KNbOCl₄ in C2, #5 | r2SCAN+rVV10 | mean atomic volume: 23.6 Å^3/atom
SrFeN₂ in I4̄2d, #122 | DFT (r2SCAN) | D_calc: 5.21 g/cm^3 | signed distance to the hull of all other phases (positive above): 78 meV atom⁻¹ | crystal binding energy relative to isolated atoms: 4.49 eV/atom | density of states at the Fermi energy: 0.34 per eV per atom
antifluorite K₂S, uniaxially strained by +2% along [111] | DFT-PBE | calculated band-gap energy: 2.28 eV
LiAlSn₂As₄ in Pc, #7 | DFT (r2SCAN) | mean atomic volume: 25.7 Å^3/atom
Mn₇Rh₂ in C2/m, #12 | DFT (r2SCAN) | calculated band-gap energy: 0.00 eV
Ba4FeO5 in Immm | r2SCAN+U | maximum magnetic moment on an individual atom: 3.40 Bohr magnetons | magnetic polarization J: 0.00 T | E(lowest non-FM order) − E(FM): -75 meV per magnetic atom
NaBC₄O₈ in I4̄2m, #121 | G0W0 from r2SCAN, before the exciton | calculated E_g (G0W0, no excitonic correction): 7.63 eV
BeMnF₄ in Cmcm, #63 | r2SCAN+U | D_calc: 3.26 g/cm^3 | signed distance to the hull of all other phases (positive above): 25 meV atom⁻¹
wolframite InTaO₄ | AM05 | effective mass of electrons: 1.00 m0
KAlMo₂O₈ in P3̄m1, #164, pressure: 1.5 GPa | HSE06@PBE | calculated direct gap E_g,dir: 5.752 eV
purple plague (AuAl2) in Fm-3m | DFT (r2SCAN) | electrical resistivity at 300 K: 6.0 μΩ cm; vs experiment: resistivity = 7.9 μΩ cm (face-centred cubic)
tetragonal TlSe in I4/mcm, temperature: 300 | r2SCAN+rVV10 | phonon thermal conductivity κ_ph in the direction where it is highest, from the Boltzmann equation with r2SCAN at 300 K: 0.97 W/m-K | 300 K lattice thermal conductivity (LTC) in the lowest-κ direction from r2SCAN Boltzmann transport calculations: 0.37 W/m-K | κ_ph anisotropy ratio (max/min, 300 K, r2SCAN-BTE): 2.61 | isotropic average of the lattice thermal conductivity tensor at 300 K without isotopic disorder (phonon Boltzmann equation, r2SCAN meta-GGA): 0.57 W/m-K | average frequency-normalised phonon broadening at 300 K from r2SCAN including dispersion interactions: 7.0 % | coherence fraction κ_C/(κ_P + κ_C) at 300 K in vdW-corrected r2SCAN: 13 %